DFT results

With Boltzmann equation in r2SCAN+U, we obtain for spinel MgCr$_2$O$_4$ (temperature: 300) an average phonon linewidth-to-frequency ratio at 300 K from the Boltzmann transport equation with r2SCAN+U of 0.43 % and a κ$_C$/(κ$_P$ + κ$_C$) at T = 300 K (r2SCAN+U phonon BTE) of 1.29 %.